Simulation summary

formula & space group & functional & unit-cell volume (hexagonal axes) [Å³] & number of atoms in the cell & volume per atom [Å³] \\
\hline
ordered InP$_{0.5}$As$_{0.5}$ & R3m, no. 160 & GFN1-xTB (tight binding) & 326.9 & 12 & 27.24 \\